Calculated properties

With r²SCAN+rVV10, we obtain for Pmn21 Cu3PSe4(010) on P63/mmc SrAgP(0001) a work of separation (WoS) of 0.91 J m-2, a minimum distance across the interface d_min of 3.08 Å and an interface dipole potential step ΔV of 2.90 eV.
With r²SCAN+rVV10, we obtain for Fd-3m Mg2GeO4(110) on R-3m NaErS2(10-14) a work of separation (WoS) of 1.28 J m-2, a minimum distance across the interface d_min of 2.01 Å and an interface dipole potential step ΔV of -0.649 eV.
Calculations on MAX-phase Zr₂InN (0001)/cubic CdF₂ (111) with r²SCAN+rVV10 (remark: this method failed a lab check: work of separation) yield a work of separation (WoS) of 2.80 J m-2.
Calculations on hexagonal WSe₂ (0001)/monoclinic Y₂SiO₅ (201̄) with r²SCAN+rVV10 yield a work of separation (WoS) of 0.37 J m-2, a minimum distance across the interface d_min of 2.74 Å and an interface dipole potential step ΔV of -0.18 eV.
Calculations on tetragonal BaZrN₂ (001)/tetragonal HfO₂ (001) with r²SCAN+rVV10 yield a work of separation (WoS) of 0.532 J m-2, a minimum distance across the interface d_min of 2.85 Å and an interface dipole potential step ΔV of -1.82 eV.
Calculations on Pm-3m YPt3(110) on Pca21 ZrO2(110) with r²SCAN+rVV10 (remark: this method failed a lab check: work of separation) yield a work of separation (WoS) of 1.91 J m-2.
With r²SCAN+rVV10, we obtain for Fm-3m Ir2P(110) on P63mc AlN(11-20) (remark: this method failed a lab check: work of separation) a work of separation (WoS) of 2.40 J m-2.
Calculations on tetragonal CuInS₂ (110)/cubic GaP (110) with r²SCAN+rVV10 yield an interfacial separation energy per unit area of 1.68 J m-2, a closest atomic contact across the interface of 2.23 Å and an interfacial dipole shift of 0.00 eV.
Calculations on cubic Ca (111)/hexagonal K₃As (101̄0) with r²SCAN+rVV10 (remark: this method failed a lab check: work of separation) yield a work of separation (WoS) of 0.44 J m-2.
Calculations on Pm-3m MgPd(110) on I4/mmm NbPd3(101), fit 2 with r²SCAN+rVV10 yield a work of separation (WoS) of 3.22 J m-2, a minimum distance across the interface d_min of 2.41 Å and a contact potential V_c of -0.466 eV.
Calculations on δ-NbN (100)/tetragonal Ba₃In₂O₆ (001) with r²SCAN+rVV10 (remark: this method failed a lab check: work of separation) yield a work of separation (WoS) of 1.45 J m-2.
As measured, Ag on SiC has a work of adhesion of 0.35 J/m² (1373 K, liquid metal). Calculations on Ag(001) on SiC(110) (zinc blende structure) with r²SCAN+rVV10 (remark: this method failed its lab check) yield an interfacial cleavage energy of 1.77 J m-2, a work of adhesion (capped at twice the metal surface energy) of 1.77 J m-2 and an angle of contact of 69 deg.